{"compound": "ZrSiO4 glass", "system": "Ta-on-Zr substitution", "method": "HSE06", "remark": "this method failed its lab check; a learned potential made the glass", "site-to-site standard deviation of the ε(+1/0) transition level relative to the valence band maximum [eV]": 0.16, "site-to-site standard deviation of the ε(0/-1) transition level relative to the valence band maximum [eV]": 0.19}
{"compound": "Rb2CdSnTe4", "space_group": "I-42m", "method": "HSE06", "V/N [Å³/atom]": 37.7}
{"compound": "InTa4Se8", "space_group": "F-43m", "method": "r2SCAN", "magnetization [T]": 0.024, "spin polarization at E_F [%]": 30}
{"compound": "Cs2Th(BO3)2", "space_group": "R-3m", "method": "r2SCAN shifted to the HSE06 gap", "RI (long-wavelength limit)": 1.72, "ε_∞": 2.96, "refractive index at 589 nm": 1.74, "birefringence in the long-wavelength limit": 0.077, "birefringence (λ = 589 nm)": 0.083, "Abbe coefficient": 54}